Simulation summary

formula	symmetry	functional	unit-cell volume (12 atoms) [Å³]
monoclinic CaOCl	C2/m	r²SCAN+D3(BJ)	230.9